Simulation summary

crystal; space group; system; method; remark; result
YCN2F; P2_1/m; substitutional O on the F site (OF); r2SCAN with HSE06 band edges; further charges may be stable; "(0/-) level relative to the valence band maximum 1.00 eV; (0/-) level's depth below the conduction band minimum 3.56 eV"
Ti3TeO8; P1; -; DFT (r2SCAN); -; "stiffness coefficient c24 2.8 GPa; stiffness coefficient c25 3.0 GPa; stiffness coefficient c26 6.7 GPa; stiffness coefficient c34 -1.2 GPa; stiffness coefficient c35 0.1 GPa; stiffness coefficient c36 0.0 GPa"
KTaP4O13; P2_12_12_1; neutral vacant P site (VP), under P-rich growth conditions, 4a site at x = 0.08, y = 0.39, z = 0.57; DFT (r2SCAN); -; "ΔEf without atomic relaxation 15.50 eV; net magnetic moment change Δμ 1 μ_B"
AuCu3-type Pt3Tm; -; -; rev-vdW-DF2; 4f moments left out; magnetization M 0.00 μ_B/atom